Computed values

compound; space group; system; method; remark; result; experiment
Cs2ZnSi; Cmcm; -; PBEsol+D3(BJ); -; calculated smallest direct gap 0.517 eV; -
Zr2Mo2Si; C2/m; -; r2SCAN meta-GGA; -; net moment 0.00 μB/atom; -
K3PmSm2O6; C2/m; -; r2SCAN meta-GGA; -; "electrons per atom (filled shells, K 3p) 6.0; band centre from the valence band top (filled shells, K 3p) -12.18 eV; electrons per atom (filled shells, Pm 5d) 1.3; band centre from the valence band top (filled shells, Pm 5d) -1.49 eV; electrons per atom (filled shells, Sm 5d) 1.3; band centre from the valence band top (filled shells, Sm 5d) -1.48 eV"; -
VCoNiZn; P4mm; -; r2SCAN meta-GGA; -; net moment 0.53 μB/atom; -
CaLaRh4Ge4; P4/mmm; -; r2SCAN meta-GGA; -; volume 18.3 Å³/atom; -
Ce2Ru2Al; Cmce; -; r2SCAN meta-GGA; -; states at the Fermi level 1.17 per eV per atom; -
BaPt2GeBi (010) surface; P2_1/m; d_slab = 9.3 Å; HSE12; -; density of states within about 0.2 eV of the Fermi level 0.336 states/eV per atom; -
Li2MgSe2; R3m; -; DD-RSH-CAM with spin-orbit coupling; -; calculated excess of the least direct gap over the band gap by DD-RSH-CAM 0.00 eV; -
TiGa3(112) covered by HfH2(101); -; -; r2SCAN+rVV10; -; "work of separation 2.35 J/m²; shortest distance across 1.96 Å; contact potential -0.23 eV"; -
Ba3Fe2TcO9; P-3m1; -; r2SCAN+U; -; volume 13.1 Å³/atom; -
CsFeBP2O8(OH); P2_1/c; -; r2SCAN+U; -; "Neel temperature 20 K; mean field temperature 48 K; Curie Weiss temperature -63 K; magnon bandwidth 5.7 meV; fastest magnon speed 2.5 km/s; slowest magnon speed 1.0 km/s"; -
Fe2B(001) on a 4H SiC(11-20) substrate; -; -; r2SCAN+rVV10 with HSE06 band edges; this method failed a lab check: a barrier's change between two metals on one substrate; hole barrier 1.72 eV; -
La2Zn3GaGe4; P-4m2; -; r2SCAN meta-GGA; -; "quadrupole coupling size (Ga) 26.2 MHz; highest NQR line (Ga) 13.1 MHz"; -
Eu2Zn(BO3)2; C2/m; -; r2SCAN meta-GGA; -; magnetisation 1.30 T; -
CaZn3Al (100) surface; I4mm; d_slab = 6.2 Å; GGA-PBEsol; -; surface energy 1.06 J/m2; -
CaTa2O6; C2/m; electrons; HSE06 + SOC; -; "highest power factor over relaxation time (300 K) 14 ×10¹⁰ W/(m K² s); highest power factor over relaxation time (600 K) 37 ×10¹⁰ W/(m K² s); highest power factor over relaxation time (900 K) 46 ×10¹⁰ W/(m K² s)"; -
Ba7SrGe8O24; P1; -; HSE06 hybrid DFT; -; net moment 0.00 μB/atom; -
titanite-type CaGe2O5; C2/c; -; Boltzmann transport at a constant relaxation time (r2SCAN's bands fitted to HSE06's, with spin-orbit coupling); -; "peak power factor with electrons at 600 K for 10 fs 6.9 μW/(cm K²); peak power factor with electrons at 600 K for 10 fs along the best axis 7.2 μW/(cm K²); peak power factor with holes at 600 K for 10 fs 25.3 μW/(cm K²); peak power factor with holes at 600 K for 10 fs along the best axis 36.0 μW/(cm K²); conductivity mass with 10²¹ holes per cm³ at 600 K 4.08 mₑ; Seebeck coefficient with 10²¹ holes per cm³ at 600 K from the bands alone 192 μV/K"; -
zirconium carbosulfide MAX phase; -; -; r2SCAN meta-GGA; -; "superconducting temperature at other mu star (0.10) 0.00 K; superconducting temperature at other mu star (0.16) 0.00 K"; -
Al(100) on a BaHCl(001) substrate; -; -; r2SCAN+rVV10 with HSE06 band edges; this method failed a lab check: a barrier's change between two metals on one substrate; "electron barrier 2.04 eV; hole barrier 2.39 eV"; -
Ta2Nb10RhAu3; Pmmm; -; r2SCAN meta-GGA; -; "nearest neighbours (Nb–Nb) 2.49 Å; nearest neighbours (Ta–Ta) 2.57 Å; nearest neighbours (Nb–Rh) 2.86 Å; nearest neighbours (Nb–Au) 2.90 Å; nearest neighbours (Ta–Au) 2.90 Å"; -
a-Ge–Si–As–Se (19 at.% Ge, 11 at.% Si, 29 at.% As and 41 at.% Se); -; -; r2SCAN+rVV10; a learned potential made the glass; density 4.24 g/cm³; -
Ba2Ga2Al3; C2/m; -; r2SCAN meta-GGA; -; "mean Bader charge (Ba) 1.18 e; mean Bader charge (Ga) -1.29 e; mean Bader charge (Al) 0.07 e"; -
SrHgSn; P6_3mc; -; r2SCAN meta-GGA; -; "interband ε2 (3 eV) 12; interband ε2 (5 eV) 4.7"; -
a-As–Sb–Se (14 at.% As, 40 at.% Sb and 46 at.% Se); -; -; r2SCAN meta-GGA; a learned potential made the glass; static dielectric constant 31.238; -
Nb3Sb2Te5; I-43m; Sb vacancy; r2SCAN with HSE06 band edges; -; "zero phonon line (electron capture at charge +1) 0.64 eV; relaxation energy (electron capture at charge +1) 0.09 eV; mean phonon energy (electron capture at charge +1) 15 meV; lower bound on the Huang Rhys factor (electron capture at charge +1) 5.7; classical barrier to nonradiative capture (electron capture at charge +1) 0.89 eV; emission peak if radiative (electron capture at charge +1) 0.56 eV"; -
rock-salt HfN; Fm-3m; -; r2SCAN, corrected for spin-orbit coupling; -; energy of formation -1.87 eV/atom; formation enthalpy = -88.2 kcal/mol (B1, 298 K)
Y4Zr3O12; P-1; Zr self-interstitial, optimal growth conditions for forming the defect; r2SCAN with HSE06 band edges; -; formation energy with Fermi level at valence band top (charge -2) 15.37 eV; -
Ba4LaBi3O12; Im-3m; -; r2SCAN meta-GGA; -; "electrons per atom (filled shells, Bi 6s) 1.3; band centre from the Fermi level (filled shells, Bi 6s) -9.29 eV; electrons per atom (filled shells, Bi 6p) 1.2; band centre from the Fermi level (filled shells, Bi 6p) -5.12 eV; electrons per atom (filled shells, O 2p) 5.0; band centre from the Fermi level (filled shells, O 2p) -3.21 eV"; -
rock-salt NbN(100) on a LaOCl(001) substrate; -; -; r2SCAN+rVV10 with HSE06 band edges; this method failed a lab check: a barrier's change between two metals on one substrate; "electron barrier 0.769 eV; hole barrier 4.83 eV"; -
Sc4Cu2Ga5; P2/m; -; r2SCAN meta-GGA; -; "states at the Fermi level per eV per atom of its element (Sc 3d) 1.03; states at the Fermi level per eV per atom of its element (Cu 3d) 0.11; states at the Fermi level per eV per atom of its element (Ga 4s) 0.033; states at the Fermi level per eV per atom of its element (Ga 4p) 0.36"; -
clinopyroxene CaMgGe2O6; -; Ge vacancy; r2SCAN with HSE06 band edges; -; unpaired electrons (charge -4) 0.00; -